cubic CuIn2 (Fm-3m) was studied in BEEF-vdW, where its unit cell volume equals 272.4 Å³ and its number of formula units Z equals 4.
orthorhombic EuNi7In6 (Ibam) was studied in PBE+U, where its unit cell volume (56 atoms) equals 958.7 Å³.
Within PBEsol, cubic YFeO3 (Pm-3m) is found to have a unit cell volume of 51.36 Å³ and a number of formula units Z of 1.
Within r2SCAN, hexagonal SrNb3O6 (P-6) is found to have a unit cell volume (70 atoms) of 999.6 Å³.
tetragonal In3GaTe4 (I-42m) was studied in r2SCAN, where its unit cell volume equals 514.8 Å³ and its number of formula units Z equals 2.
Within r2SCAN+rVV10, monoclinic C4H9PO4Te (Pc) is found to have a unit cell volume of 443.6 Å³ and a number of atoms in the cell of 38.
tetragonal V3S (I-42m) was studied in r2SCAN+rVV10, where its unit cell volume (32 atoms) equals 396.8 Å³ and its volume per atom equals 12.40 Å³.
cubic LaPt3 (Pm-3m) was studied in r2SCAN, where its unit cell volume equals 74.84 Å³ and its number of formula units Z equals 1.